C24H24CoN6O4 (P-1)
functional: r2SCAN+rVV10
field gradient Vzz (Co): -15.6 ×10²¹ V/m²
field gradient's asymmetry (Co): 0.58
quadrupole coupling size (Co): 158 MHz
highest NQR line (Co): 32.7 MHz

YInSn$_2$Cl$_8$ (P$\bar{1}$, no. 2)
functional: r2SCAN+rVV10
field gradient Vzz (Sn): -14.1 ×10²¹ V/m²
field gradient's asymmetry (Sn): 0.19